Simulation summary

Cs₂TaBiS₆ (Fm3̄m)
functional: PET-OMAD-S (machine-learned potential)
unit cell volume: 1086 Å³
number of formula units Z: 4

double perovskite caesium silver indium bromide
functional: PBE+D3
unit cell volume (Z = 4): 1392 Å³

Sr₂YBiSe₅ (Pnma)
functional: r2SCAN
unit cell volume: 1063 Å³
number of atoms in the cell: 36
volume per atom: 29.52 Å³

B1 indium(II) selenide
functional: HSE06
unit cell volume: 201.7 Å³
number of atoms in the cell: 8